DFT results

| crystal | space group | system | functional | remark | result |
|---|---|---|---|---|---|
| MnAt₂ | C2/m, No. 12 | - | MS1 | - | net moment 0.00 μB per atom |
| K5Hg3F12 | P-62m | - | hybrid DFT (HSE06) | - | calculated gap of one spin 4.70 eV |
| ZrPbO₃ | Cm, No. 8 | free carriers (electrons) | r²SCAN with spin–orbit coupling | - | Seebeck coefficient at 600 K (doping 1e+18 per cm³) -477 μV/K; Seebeck coefficient at 600 K (doping 1e+19 per cm³) -282 μV/K; Seebeck coefficient at 600 K (doping 1e+20 per cm³) -113 μV/K |
| CaTa₂O₁₁P₂ | C2/c, No. 15 | free carriers (electrons) | HSE06 with spin–orbit coupling | - | Seebeck coefficient at 600 K (doping 1e+18 per cm³) -736 μV/K; Seebeck coefficient at 600 K (doping 1e+19 per cm³) -537 μV/K; Seebeck coefficient at 600 K (doping 1e+20 per cm³) -339 μV/K; Seebeck coefficient at 600 K (doping 1e+21 per cm³) -144 μV/K |
| PbSrCs₂Cl₆ | Fm-3m, No. 225 | - | r²SCAN+rVV10 | - | energy above hull 39 meV/atom; cohesive energy 3.68 eV/atom; density 3.59 g/cm³; formation energy with spin-orbit coupling -2.204 eV/atom |
| MoO₃ | Pc, No. 7 | free carriers (electrons) | HSE06 with spin–orbit coupling | - | Seebeck coefficient at 300 K (doping 1e+18 per cm³) -632 μV/K; Seebeck coefficient at 300 K (doping 1e+19 per cm³) -435 μV/K; Seebeck coefficient at 300 K (doping 1e+20 per cm³) -244 μV/K; Seebeck coefficient at 300 K (doping 1e+21 per cm³) -87 μV/K |
| C20H12FeN8Pt | P-1 | - | r²SCAN+rVV10 | - | energy above hull 250 meV/atom; cohesive energy 5.43 eV/atom; density 2.25 g/cm³; formation energy with spin-orbit coupling 0.083 eV/atom |
| Ga₃SiCN₃ | Pm, No. 6 | - | DFT (r2SCAN) | - | elastic constant (C11) 452 GPa; elastic constant (C12) 83.0 GPa; elastic constant (C13) 88.5 GPa; elastic constant (C22) 402 GPa; elastic constant (C23) 125 GPa; elastic constant (C33) 399 GPa |
| Pd₃P₂Se₆S₂ | P-3m1, No. 164 | hole carriers | HSE06 with spin–orbit coupling | - | Seebeck coefficient at 300 K (doping 1e+18 per cm³) 668 μV/K; Seebeck coefficient at 300 K (doping 1e+19 per cm³) 470 μV/K; Seebeck coefficient at 300 K (doping 1e+20 per cm³) 280 μV/K; Seebeck coefficient at 300 K (doping 1e+21 per cm³) 108 μV/K |
| WC-type MoP(10-10)/tetragonal CdSnP₂(110) stack | - | - | r²SCAN+rVV10 | this method failed a lab check: work of separation | work of separation 1.09 J/m² |
| Cu₂RbBr₃ | Cmcm, No. 63 | free carriers (electrons) | HSE06 with spin–orbit coupling | - | highest power factor over relaxation time (300 K) 2.3 ×10¹⁰ W/(m K² s); highest power factor over relaxation time (600 K) 6.4 ×10¹⁰ W/(m K² s); highest power factor over relaxation time (900 K) 11 ×10¹⁰ W/(m K² s) |
| Y3Co2Ge7 | Cmmm | - | DFT (r2SCAN) | - | volume 18.1 Å³ per atom |